CdHg2O6Se (P-1, #2) by r²SCAN => 44 component of the elastic stiffness tensor in Voigt notation 12.0 GPa, 55 component of the elastic stiffness tensor in Voigt notation 9.1 GPa, 66 component of the elastic stiffness tensor in Voigt notation 20.7 GPa, 14 component of the elastic stiffness tensor in Voigt notation -5.4 GPa, 15 component of the elastic stiffness tensor in Voigt notation 2.3 GPa, 16 component of the elastic stiffness tensor in Voigt notation -5.3 GPa
K3LiO7P2 (C222_1, #20) by r²SCAN => 11 component of the elastic stiffness tensor in Voigt notation 74.1 GPa, 12 component of the elastic stiffness tensor in Voigt notation 33.1 GPa, 13 component of the elastic stiffness tensor in Voigt notation 26.0 GPa, 22 component of the elastic stiffness tensor in Voigt notation 76.7 GPa, 23 component of the elastic stiffness tensor in Voigt notation 19.7 GPa, 33 component of the elastic stiffness tensor in Voigt notation 86.1 GPa
Fe4GaRu8Si3 (R-3m, #166) by r²SCAN => 11 component of the elastic stiffness tensor in Voigt notation 445 GPa, 12 component of the elastic stiffness tensor in Voigt notation 174 GPa, 13 component of the elastic stiffness tensor in Voigt notation 162 GPa, 33 component of the elastic stiffness tensor in Voigt notation 456 GPa, 44 component of the elastic stiffness tensor in Voigt notation 126 GPa, 14 component of the elastic stiffness tensor in Voigt notation 15.5 GPa
NOZr4 (C2/c, #15) by r²SCAN => 11 component of the elastic stiffness tensor in Voigt notation 258 GPa, 12 component of the elastic stiffness tensor in Voigt notation 69.9 GPa, 13 component of the elastic stiffness tensor in Voigt notation 115 GPa, 22 component of the elastic stiffness tensor in Voigt notation 235 GPa, 23 component of the elastic stiffness tensor in Voigt notation 147 GPa, 33 component of the elastic stiffness tensor in Voigt notation 252 GPa
Ca2LaO6Ru (P-1, #2) by r²SCAN => 24 component of the elastic stiffness tensor in Voigt notation -12.1 GPa, 25 component of the elastic stiffness tensor in Voigt notation 13.3 GPa, 26 component of the elastic stiffness tensor in Voigt notation -5.7 GPa, 34 component of the elastic stiffness tensor in Voigt notation -9.2 GPa, 35 component of the elastic stiffness tensor in Voigt notation -12.8 GPa, 36 component of the elastic stiffness tensor in Voigt notation 0.6 GPa
NbTiZn6 (P4/mmm, #123) by r²SCAN => 11 component of the elastic stiffness tensor in Voigt notation 171 GPa, 12 component of the elastic stiffness tensor in Voigt notation 89.5 GPa, 13 component of the elastic stiffness tensor in Voigt notation 97.6 GPa, 33 component of the elastic stiffness tensor in Voigt notation 169 GPa, 44 component of the elastic stiffness tensor in Voigt notation 91.5 GPa, 66 component of the elastic stiffness tensor in Voigt notation 87.8 GPa
LaY2Mg3Pt3 (Amm2) by r²SCAN => 11 component of the elastic stiffness tensor in Voigt notation 116 GPa, 12 component of the elastic stiffness tensor in Voigt notation 73.5 GPa, 13 component of the elastic stiffness tensor in Voigt notation 70.9 GPa, 22 component of the elastic stiffness tensor in Voigt notation 117 GPa, 23 component of the elastic stiffness tensor in Voigt notation 66.1 GPa, 33 component of the elastic stiffness tensor in Voigt notation 111 GPa
AgBaSbSe3 (P2_1/m, #11) by r2SCAN+rVV10 => 11 component of the elastic stiffness tensor in Voigt notation 43.0 GPa, 12 component of the elastic stiffness tensor in Voigt notation 31.4 GPa, 13 component of the elastic stiffness tensor in Voigt notation 30.9 GPa, 22 component of the elastic stiffness tensor in Voigt notation 72.1 GPa, 23 component of the elastic stiffness tensor in Voigt notation 27.1 GPa, 33 component of the elastic stiffness tensor in Voigt notation 76.5 GPa
Au3Mg9Y (C2/m, #12) by r²SCAN => 44 component of the elastic stiffness tensor in Voigt notation 49.1 GPa, 55 component of the elastic stiffness tensor in Voigt notation 24.9 GPa, 66 component of the elastic stiffness tensor in Voigt notation 27.2 GPa, 15 component of the elastic stiffness tensor in Voigt notation 3.5 GPa, 25 component of the elastic stiffness tensor in Voigt notation -5.3 GPa, 35 component of the elastic stiffness tensor in Voigt notation -3.6 GPa
MgRh3Sc2 (P4/mmm, #123) by r²SCAN => 11 component of the elastic stiffness tensor in Voigt notation 241 GPa, 12 component of the elastic stiffness tensor in Voigt notation 95.7 GPa, 13 component of the elastic stiffness tensor in Voigt notation 89.5 GPa, 33 component of the elastic stiffness tensor in Voigt notation 236 GPa, 44 component of the elastic stiffness tensor in Voigt notation 60.0 GPa, 66 component of the elastic stiffness tensor in Voigt notation 66.6 GPa
La2CoCrO6 (R-3) by r2SCAN+U => 11 component of the elastic stiffness tensor in Voigt notation 311 GPa, 12 component of the elastic stiffness tensor in Voigt notation 137 GPa, 13 component of the elastic stiffness tensor in Voigt notation 120 GPa, 33 component of the elastic stiffness tensor in Voigt notation 318 GPa, 44 component of the elastic stiffness tensor in Voigt notation 104 GPa, 14 component of the elastic stiffness tensor in Voigt notation 4.9 GPa
As2Fe3O16 (P1, #1) by r2SCAN+U => 44 component of the elastic stiffness tensor in Voigt notation 40.0 GPa, 55 component of the elastic stiffness tensor in Voigt notation 21.8 GPa, 66 component of the elastic stiffness tensor in Voigt notation 14.7 GPa, 14 component of the elastic stiffness tensor in Voigt notation -8.5 GPa, 15 component of the elastic stiffness tensor in Voigt notation -9.2 GPa, 16 component of the elastic stiffness tensor in Voigt notation 3.2 GPa
silver tetraiodomercurate (P-42m, #111) by r2SCAN+rVV10 => 11 component of the elastic stiffness tensor in Voigt notation 22.9 GPa, 12 component of the elastic stiffness tensor in Voigt notation 16.2 GPa, 13 component of the elastic stiffness tensor in Voigt notation 18.6 GPa, 33 component of the elastic stiffness tensor in Voigt notation 24.4 GPa, 44 component of the elastic stiffness tensor in Voigt notation 8.2 GPa, 66 component of the elastic stiffness tensor in Voigt notation 6.4 GPa
AuInSb2 (P2/m, #10) by r2SCAN+rVV10 => 44 component of the elastic stiffness tensor in Voigt notation 18.0 GPa, 55 component of the elastic stiffness tensor in Voigt notation 26.5 GPa, 66 component of the elastic stiffness tensor in Voigt notation 35.8 GPa, 15 component of the elastic stiffness tensor in Voigt notation -11.1 GPa, 25 component of the elastic stiffness tensor in Voigt notation -22.5 GPa, 35 component of the elastic stiffness tensor in Voigt notation 1.7 GPa
HgCdTe2 (Pmn21) by r2SCAN+rVV10 => 11 component of the elastic stiffness tensor in Voigt notation 60.9 GPa, 12 component of the elastic stiffness tensor in Voigt notation 36.6 GPa, 13 component of the elastic stiffness tensor in Voigt notation 28.9 GPa, 22 component of the elastic stiffness tensor in Voigt notation 60.3 GPa, 23 component of the elastic stiffness tensor in Voigt notation 29.0 GPa, 33 component of the elastic stiffness tensor in Voigt notation 73.2 GPa
Ba2Cu2FeF12 (P-1) by r2SCAN+U => 45 component of the elastic stiffness tensor in Voigt notation -4.3 GPa, 46 component of the elastic stiffness tensor in Voigt notation 0.8 GPa, 56 component of the elastic stiffness tensor in Voigt notation 0.1 GPa
FeGa2S2Se2 (C2, #5) by r²SCAN => 44 component of the elastic stiffness tensor in Voigt notation 36.8 GPa, 55 component of the elastic stiffness tensor in Voigt notation 16.8 GPa, 66 component of the elastic stiffness tensor in Voigt notation 36.1 GPa, 15 component of the elastic stiffness tensor in Voigt notation 0.6 GPa, 25 component of the elastic stiffness tensor in Voigt notation -0.9 GPa, 35 component of the elastic stiffness tensor in Voigt notation 1.6 GPa
Pd7Se4 (P21212) by r²SCAN => 44 component of the elastic stiffness tensor in Voigt notation 56.9 GPa, 55 component of the elastic stiffness tensor in Voigt notation 30.0 GPa, 66 component of the elastic stiffness tensor in Voigt notation 24.7 GPa
Ag2NiY8 (C2/m, #12) by r²SCAN => 11 component of the elastic stiffness tensor in Voigt notation 80.5 GPa, 12 component of the elastic stiffness tensor in Voigt notation 32.9 GPa, 13 component of the elastic stiffness tensor in Voigt notation 43.3 GPa, 22 component of the elastic stiffness tensor in Voigt notation 90.6 GPa, 23 component of the elastic stiffness tensor in Voigt notation 36.2 GPa, 33 component of the elastic stiffness tensor in Voigt notation 81.5 GPa
AlGa4Mn (I4/mcm, #140) by r²SCAN => 11 component of the elastic stiffness tensor in Voigt notation 102 GPa, 12 component of the elastic stiffness tensor in Voigt notation 63.5 GPa, 13 component of the elastic stiffness tensor in Voigt notation 40.8 GPa, 33 component of the elastic stiffness tensor in Voigt notation 150 GPa, 44 component of the elastic stiffness tensor in Voigt notation 32.2 GPa, 66 component of the elastic stiffness tensor in Voigt notation 38.2 GPa
Co5O8 (C2, #5) by r2SCAN+U => 46 component of the elastic stiffness tensor in Voigt notation 2.0 GPa
Sc2MgSi2 (P4/mbm) by r²SCAN => 11 component of the elastic stiffness tensor in Voigt notation 170 GPa, 12 component of the elastic stiffness tensor in Voigt notation 48.5 GPa, 13 component of the elastic stiffness tensor in Voigt notation 58.5 GPa, 33 component of the elastic stiffness tensor in Voigt notation 145 GPa, 44 component of the elastic stiffness tensor in Voigt notation 88.8 GPa, 66 component of the elastic stiffness tensor in Voigt notation 84.2 GPa
Mg5Sc7 (Cm, #8) by r²SCAN => 46 component of the elastic stiffness tensor in Voigt notation 4.1 GPa
AgCaCu2In3Y2 (Amm2, #38) by r²SCAN => 44 component of the elastic stiffness tensor in Voigt notation 39.4 GPa, 55 component of the elastic stiffness tensor in Voigt notation 54.4 GPa, 66 component of the elastic stiffness tensor in Voigt notation 54.7 GPa